Computed values

Task: estimate the r2SCAN+U result for monoclinic MnSn(PO₄)₂ (P2₁/m).
Answer: maximum spin polarization of the current over all directions 0.00 %, maximum altermagnetic spin splitting 0.00 eV and average altermagnetic spin splitting 0.000 eV